{"formula": "trigonal AlWSi", "sg": "P3_212", "xc": "r2SCAN meta-GGA", "absorption of a small sphere in water (400 to 700 nm) [μm²/μm³]": 7.5, "absorption of a small sphere in water (700 to 1350 nm) [μm²/μm³]": 4.2}
{"formula": "monoclinic MgSrB2O5", "sg": "P2_1/c", "case": "La substitutional on Sr, in the growth limit that most favours this defect", "xc": "r2SCAN with HSE06 band edges", "formation energy with Fermi level at valence band top (charge +1) [eV]": -3.74, "formation energy with Fermi level at valence band top (charge 0) [eV]": 1.86, "formation energy with Fermi level at valence band top (charge -1) [eV]": 7.02}
{"formula": "Ag2GeTe2S", "sg": "Cmc21", "case": "interstitial Ni", "xc": "r2SCAN+rVV10, against HSE06's band edges", "defect's donor level, below the conduction-band bottom [eV]": 0.52, "defect's deepest level, from the nearer band edge [eV]": 0.17}
{"formula": "triclinic TiRb2Se2S", "sg": "P-1", "xc": "r2SCAN+rVV10", "elastic constant (C45) [GPa]": 0.2, "elastic constant (C46) [GPa]": 0.3, "elastic constant (C56) [GPa]": -0.9}
{"formula": "scheelite-type VGdO4", "case": "temp. 600 K", "xc": "r2SCAN meta-GGA", "frequency below which heat is carried (50%) [cm-1]": 67, "frequency below which heat is carried (90%) [cm-1]": 300}
{"formula": "monoclinic Pt2CoFe3", "sg": "P2/m", "xc": "DFT (PBEsol)", "energy of formation [eV/atom]": -0.11}
{"formula": "triclinic C15H8OCl4", "sg": "P1", "xc": "r2SCAN+rVV10", "nearest neighbours (C–H) [Å]": 1.08, "nearest neighbours (C–O) [Å]": 1.23, "nearest neighbours (C–C) [Å]": 1.35, "nearest neighbours (C–Cl) [Å]": 1.72}
{"formula": "GdOCl", "sg": "P4/nmm", "xc": "PBEsol+SOC", "largest spin moment on one atom [μB]": 6.739, "largest orbital moment on one atom, in size [μB]": 0.020}
{"formula": "a-Si0.73Mg0.27O1.195N0.357", "xc": "r2SCAN meta-GGA", "remark": "a learned potential made the glass", "static dielectric constant": 6.454}
{"formula": "orthorhombic PtCa2O4", "sg": "Cmmm", "case": "temp. 300 K", "xc": "r2SCAN meta-GGA", "lattice thermal conductivity (a) [W/(m K)]": 14, "lattice thermal conductivity (b) [W/(m K)]": 13, "lattice thermal conductivity (c) [W/(m K)]": 43}
{"formula": "rhombohedral CuSbP2Se6", "sg": "R-3", "xc": "r2SCAN+rVV10", "volume [Å³/atom]": 24.8}
{"formula": "triclinic PuSbO6H2", "sg": "P-1", "xc": "r2SCAN meta-GGA", "effective density of valence states at 300 K [per cm³]": 1.7e+20, "distance to the next valence band of its spin [eV]": 0.34, "distance to the valence top of the other spin [eV]": 0.83}
{"formula": "Ca2PdNbO6", "sg": "P21/m", "xc": "r2SCAN meta-GGA", "bulk over shear modulus": 2.18, "longitudinal sound speed [km/s]": 7.02, "transverse sound speed [km/s]": 3.74, "mean sound speed [km/s]": 4.18, "Debye temperature [K]": 542, "minimum lattice thermal conductivity [W/(m K)]": 1.5}
{"formula": "orthorhombic HfCuTlSe3", "sg": "Cmcm", "xc": "r2SCAN meta-GGA", "highest phonon frequency [cm-1]": 221, "highest longitudinal phonon frequency at gamma [cm-1]": 220, "mean phonon frequency [cm-1]": 116, "Debye temperature of the mean phonon frequency [K]": 223, "widest phonon gap [cm-1]": 0, "zero point energy [meV/atom]": 21.7}
{"formula": "tetragonal Fe2WMoTa4", "sg": "P4/mmm", "case": "m/n superlattice, m = 2, n = 2", "xc": "DFT (PBEsol)", "remark": "doubtful: differences from other cells or methods may come from unequal k-meshes, smearings or other settings", "net moment [μB/atom]": 0.16}
{"formula": "monoclinic V2MgO6", "sg": "C2/m", "case": "uniaxial [100] strain of -2.4%", "xc": "GW (G₀W₀@HSE06)", "remark": "doubtful: a label or description may not fit the structure that was computed", "computed band gap [eV]": 5.37}
{"formula": "tetragonal Pb2ZnMgAs4", "sg": "I-4", "case": "lattice fixed to that of MgZnSn2As4", "xc": "HSE06 hybrid DFT", "computed smallest direct gap [eV]": 0.276}
{"formula": "tetragonal RbCsSe", "sg": "P4_2/mmc", "xc": "r2SCAN meta-GGA", "lowest optical phonon at the zone centre (negative if imaginary) [cm⁻¹]": 41.75}
{"formula": "tetragonal SnLaO", "sg": "P4/nmm", "xc": "r2SCAN meta-GGA", "remark": "metallic, and in good metals electrons carry most of the heat", "electronic thermal conductivity by Wiedemann Franz at 300 K [W/(m K)]": 16, "bulk over shear modulus": 2.34, "longitudinal sound speed [km/s]": 4.03, "transverse sound speed [km/s]": 2.10, "mean sound speed [km/s]": 2.35, "Debye temperature [K]": 244, "minimum lattice thermal conductivity [W/(m K)]": 0.56}
{"formula": "monoclinic C12H16OSi", "sg": "P2_1", "xc": "r2SCAN+rVV10", "energy of formation [eV/atom]": -0.09}
{"formula": "C6H6N2O", "sg": "P21/c", "xc": "r2SCAN+rVV10 shifted to the HSE06 gap", "refractive index at 589 nm (at 22° from a)": 1.54, "refractive index at 589 nm (along b)": 1.93, "refractive index at 589 nm (at 29° from c)": 1.96}
{"formula": "C10H6Cl2N2S2", "sg": "P-1", "case": "at 4 GPa", "xc": "PBEsol+D3(BJ)", "mean electron mass [m_e]": 0.66}
{"formula": "CuGaMo2O8", "sg": "C2/c", "xc": "r2SCAN shifted to the HSE06 gap", "computed onset above band gap [eV]": 0.23, "onset of direct absorption at 10 per μm [eV]": 1.53, "direct absorption at 589 nm [per μm]": 31, "efficiency of an ideal solar cell 0.5 μm thick by direct absorption [%]": 26.0}
{"formula": "single-layer MoSi2N4 in contact with ZrSiTe", "xc": "r2SCAN+rVV10", "unrelaxed work of separation [J/m²]": 0.283, "spacing [Å]": 3.545, "work function of the contact [eV]": 4.862, "change of vacuum level on adding the sheet [eV]": -0.135}
{"formula": "tetragonal RuNiSmGe2", "sg": "I-4m2", "xc": "MACE-MPA-0 (machine-learned potential)", "remark": "without LO-TO splitting", "top optical phonon [cm-1]": 231}
{"formula": "P63/mmc InSe(0001) on Immm CsO(011)", "xc": "r2SCAN+rVV10 with HSE06 band edges", "valence offset (film less substrate) [eV]": -0.782, "conduction offset (film less substrate) [eV]": -2.89}
{"formula": "trigonal GaMoTiC", "sg": "P-3m1", "xc": "r2SCAN meta-GGA", "energy of formation [eV/atom]": -0.52}
{"formula": "Rh6ZnGa5", "sg": "Cmmm", "xc": "r2SCAN meta-GGA", "field gradient Vzz (Zn) [×10²¹ V/m²]": 0.09, "field gradient's asymmetry (Zn)": 0.54, "quadrupole coupling size (Zn) [MHz]": 0.261, "highest NQR line (Zn) [MHz]": 0.075}
{"formula": "monoclinic SnSrSb2O8", "sg": "C2/m", "xc": "SevenNet-l3i5 (machine-learned potential)", "lowest optical phonon at the zone centre (negative if imaginary) [cm⁻¹]": -34.56}
{"formula": "tetragonal Mo3WNb4", "sg": "P4/mmm", "xc": "DFT (PBEsol)", "lowest optical phonon at the zone centre (negative if imaginary) [cm⁻¹]": 61.22, "resistivity from phonons at 300 K (in the basal plane) [μΩ cm]": 4.291, "resistivity from phonons at 300 K (along c) [μΩ cm]": 4.936, "electron-phonon coupling constant λ": 0.276, "electrons' mean free path at 300 K [nm]": 15.62}
{"formula": "Ta2.5W2.5Si3", "sg": "I4/mcm", "case": "random alloy", "xc": "r2SCAN meta-GGA", "energy of formation [eV/atom]": -0.40}
{"formula": "monoclinic Na2InCO7P", "sg": "P2_1/m", "xc": "r2SCAN meta-GGA", "bulk over shear modulus": 2.41, "longitudinal sound speed [km/s]": 4.66, "transverse sound speed [km/s]": 2.41, "mean sound speed [km/s]": 2.70, "Debye temperature [K]": 339, "minimum lattice thermal conductivity [W/(m K)]": 0.94}